DFT results

formula & symmetry & theory & result \\
\hline
MnInF4 & P-1 & r2SCAN+U & electron effective mass along a direction 13° from [110] 0.41 m_e; electron effective mass along a direction 13° from [11̄1̄] 2.4 m_e; electron effective mass along a direction 10° from [101] 3.6 m_e \\
cubic Ba₂TiFeO₆ & #225 & BEEF-vdW & lowest zone-center optical phonon frequency (negative if imaginary) -176.9 cm^-1 \\
LiSrPO4 & P61 & r²SCAN & single-crystal elastic constant C11 122 GPa; single-crystal elastic constant C12 51.1 GPa; single-crystal elastic constant C13 47.8 GPa; single-crystal elastic constant C33 137 GPa; single-crystal elastic constant C44 51.9 GPa \\
monoclinic Ti₄InSn & #12 & r²SCAN & nearest-neighbour Ti–Ti distance 2.83 Å; minimum titanium–tin bond distance d_min 2.91 Å; minimum titanium–indium bond distance d_min 2.92 Å \\